Calculated properties

According to DFT (r2SCAN), Rh$_5$IrPt$_2$ in I4/mmm has a unit cell volume of 226.6 Å³ and a number of atoms in the cell of 16.
According to DFT (PBEsol), BaPbNb$_2$O$_6$ in P4/mmm has a unit cell volume of 133.4 Å³ and a number of atoms in the cell of 10.
At the DFT (PBE) level, ordered PbHf$_{0.5}$Ti$_{0.5}$S$_3$ in Pmm2 shows a cell volume of 258.9 Å³ and a number of atoms in the cell of 10.
According to DFT (r2SCAN), RbK4AgAs2 in R-3m has a volume of the unit cell (hexagonal axes, Z = 3) of 789.2 Å³ and a volume per atom of 32.88 Å³.
At the r²SCAN+D3 level, In$_4$Te$_3$ in Pnnm shows a volume of the unit cell (Z = 4) of 901.0 Å³.
At the PBE+D3(BJ) level, NaMgHCl2 in P2/m shows a cell volume V (Z = 1) of 89.73 Å³ and a volume per atom of 17.95 Å³.
At the BLYP level, rock-salt ZnO in Fm-3m shows a unit cell volume of 83.88 Å³ and a number of atoms in the cell of 8.
At the DFT (PBE) level, CrTa in Cmmm shows a volume of the unit cell of 60.32 Å³, a number of atoms in the cell of 4 and a volume per atom of 15.08 Å³.
According to PET-OMAD-S (machine-learned potential), ordered Ga$_{0.2}$Al$_{0.8}$Sb in Imm2 has a conventional cell volume (20 atoms) of 580.4 Å³.
According to vdW-DF-cx, WNi$_2$ in Immm has a conventional cell volume of 72.76 Å³, a number of formula units Z of 2 and a volume per atom of 12.13 Å³.
At the DFT (PBEsol) level, CsO$_3$Cl in R3m shows a unit-cell volume (hexagonal axes) of 289.2 Å³, a number of atoms in the cell of 15 and a volume per atom of 19.28 Å³.
At the DFT (r2SCAN) level, BeSiB$_2$N$_4$ in Pmn2$_1$ shows a cell volume V of 112.8 Å³ and a number of formula units Z of 2.
At the r²SCAN+U level, LiMoO$_2$ in R$\bar{3}$m shows a unit cell volume (hexagonal axes) of 121.9 Å³ and a number of formula units Z of 3.
According to DFT (r2SCAN), ordered Mg$_{0.5}$Cd$_{0.5}$S in P4/mmm has a conventional cell volume of 76.58 Å³ and a number of atoms in the cell of 4.
According to hybrid DFT (HSE06), IrCoZnGa in F-43m has a cell volume V (16 atoms) of 203.4 Å³.
According to HSE06+D3, AgZnInSe$_3$ in Cm has a cell volume of 302.5 Å³, a number of atoms in the cell of 12 and a volume per atom of 25.21 Å³.